Computed values

trigonal SrMg2Sb2 (P-3m1); r²SCAN+rVV10; electron effective mass: 0.33 m_e
Ca3Ce2ZrP6 (C2/m); r²SCAN; electron effective mass: 1.40 m_e
orthorhombic InSbSe3 (Cmc2_1); r²SCAN+D3(BJ); electron effective mass: 0.28 m_e
monoclinic LiSAF (LiSrAlF6) (P2_1/c); r²SCAN; electron effective mass: 0.59 m_e
K2SbO2(PO4) (Pnma); r²SCAN; electron effective mass: 0.68 m_e
monoclinic Cd2GaF7 (P2_1/c); HSE06 with spin-orbit coupling where it matters, over all directions; electron effective mass: 0.43 m_e
orthorhombic Rb2Pt3Te4 (Fmmm); r²SCAN; electron effective mass: 0.49 m_e
rhombohedral AlGa4NP4 (R3m); MS1; electron effective mass: 0.18 m_e
C10H6N2O4 (C2/c); r²SCAN+rVV10; electron effective mass: 4.90 m_e
triclinic TbWO4Br (P-1); r²SCAN; electron effective mass: 1.60 m_e
C5H6AgClN4O6 (P-1); r²SCAN+rVV10; electron effective mass: 14.00 m_e
Sn2Te5 (C2/m); r²SCAN+rVV10; electron effective mass: 0.16 m_e
orthorhombic calcium zirconate (CaZrO3) (Cmcm); r²SCAN; electron effective mass: 0.83 m_e
orthorhombic MgCaZn3O5 (Imm2); HISS; electron effective mass: 0.35 m_e
tetragonal Ba2SeH2 (I4/mmm), uniaxial strain ε = +0.8% along [100]; r²SCAN; electron effective mass: 0.50 m_e
orthorhombic Rb3TaS2Se2 (Fmm2); r²SCAN+D3(BJ); electron effective mass: 1.06 m_e